According to LDA, ζ′-Au₅Sn has a volume of the conventional unit cell (hexagonal axes, 18 atoms) of 312.9 Å³.
According to r²SCAN, Pb4Si4Ge5C3 (space group Imm2) has a conventional cell volume of 684.1 Å³ and a number of atoms in the cell of 32.
At the HSE12 level, Mo₂Co₃Ni (space group P6̄m2, hexagonal) (remark: doubtful) shows a unit cell volume (6 atoms) of 81.31 Å³ and a volume per atom of 13.55 Å³.
At the r²SCAN level, NaAlZrO₄ (space group I4̄, tetragonal) shows a unit cell volume of 227.6 Å³ and a number of formula units Z of 2.
According to GFN1-xTB (tight binding), WS₃ (space group P4/nmm, tetragonal) (remark: doubtful: it relaxed to a cell whose proportions differ from the given one's by over 8%) has a unit cell volume (Z = 2) of 214.3 Å³ and a volume per atom of 26.79 Å³.
According to GGA-PBEsol, Fe3CoNi4B4 (space group Amm2) has a unit-cell volume of 204.8 Å³, a number of atoms in the cell of 24 and a volume per atom of 8.531 Å³.
At the HSE level, Rb₂ScSbTe₄ (space group P2/m, monoclinic) shows a unit cell volume of 286.4 Å³ and a number of atoms in the cell of 8.
According to r²SCAN, Sc₂WRe₅N₁₂ (space group Amm2, orthorhombic) has a conventional cell volume of 455.6 Å³ and a number of atoms in the cell of 40.
At the r²SCAN+SOC level, Ti2RhCuAl2 (space group P-6m2) shows a volume of the unit cell of 87.65 Å³, a number of atoms in the cell of 6 and a volume per atom of 14.61 Å³.
According to rMS-RPBEl, Li₃Dy (space group Fm3̄m, cubic) (remark: doubtful: the run may have ended in a false, metastable or unconverged electronic or spin state) has a volume of the conventional unit cell of 424.3 Å³ and a number of formula units Z of 4.
According to r²SCAN, cubic Laves phase HfZn₂ has a unit cell volume (Z = 8) of 386.2 Å³.
At the r²SCAN level, Sc₄SbSeBr₄ (space group P2/c, monoclinic) shows a unit cell volume (20 atoms) of 528.8 Å³.
According to rVV10, GeBi₃SbS₇ (space group P3m1, trigonal) has a conventional cell volume (Z = 1) of 306.0 Å³.
According to r²SCAN+rVV10, Na2TiSe3 (space group C2/m) has a unit-cell volume (24 atoms) of 529.2 Å³ and a volume per atom of 22.05 Å³.
According to MACE-MPA-0 (machine-learned potential), Sc₃Pt₂Ga (space group Immm, orthorhombic) has a unit cell volume of 227.9 Å³ and a number of atoms in the cell of 12.
According to r²SCAN, La₃PTe₂ (space group Immm, orthorhombic) has a volume of the unit cell of 384.5 Å³ and a number of formula units Z of 2.
According to r²SCAN, Sr₃MgO (space group Pm3̄m, cubic) has a volume of the conventional unit cell (5 atoms) of 149.8 Å³.
According to r²SCAN, BaPtV₂O₈ (space group C2/m, monoclinic) has a unit cell volume of 363.6 Å³ and a number of atoms in the cell of 24.
At the r²SCAN level, Pd₇SnP₂ (space group I4/mmm, tetragonal) shows a volume of the unit cell (20 atoms) of 311.0 Å³ and a volume per atom of 15.55 Å³.
According to HSE, HgIn₂S₄ (space group I4̄, tetragonal) has a unit-cell volume (14 atoms) of 371.3 Å³.
At the EAM (force field) level, FeCo₈ (space group I4/mmm, tetragonal) shows a conventional cell volume of 201.6 Å³ and a number of formula units Z of 2.
According to PET-MAD-S 1.6 (machine-learned potential), Ag2CuAsTe4 (space group I-4) has a unit cell volume (Z = 2) of 478.0 Å³.
According to GGA-PBEsol, Cs2H4AsPO8 (space group C2) has a unit-cell volume of 481.1 Å³, a number of formula units Z of 2 and a volume per atom of 15.04 Å³.
At the r²SCAN+rVV10 level, AgCuSbO₄ (space group P2/c, monoclinic) shows a cell volume V of 331.8 Å³, a number of atoms in the cell of 28 and a volume per atom of 11.85 Å³.
According to MACE-MPA-0 (machine-learned potential), T′-phase La₂CuO₄ has a unit cell volume (Z = 2) of 205.4 Å³.
At the r²SCAN+rVV10 level, Rb₂SeS (space group Cmcm, orthorhombic) shows a cell volume V of 539.8 Å³ and a number of formula units Z of 4.
According to GGA-PBEsol, LiBeP (space group R3̄m, rhombohedral) has a cell volume (hexagonal axes, Z = 6) of 236.1 Å³.
According to r²SCAN, ZnFeP₂O₇ (space group P1, triclinic) has a unit cell volume of 122.3 Å³, a number of atoms in the cell of 11 and a volume per atom of 11.11 Å³.
According to r²SCAN+rVV10, Tc₄O₁₁F₆ (space group P1̄, triclinic) has a conventional cell volume of 266.9 Å³ and a number of formula units Z of 1.
According to PBE+U, EuCoAl (space group Pnma, orthorhombic) has a unit cell volume of 236.6 Å³ and a number of atoms in the cell of 12.
At the r²SCAN level, CaPbSiO₅ (space group C2/c, monoclinic) shows a conventional cell volume (Z = 4) of 416.6 Å³.
At the LDA level, tetragonal Bi₂Pd shows a unit cell volume of 140.9 Å³, a number of formula units Z of 2 and a volume per atom of 23.48 Å³.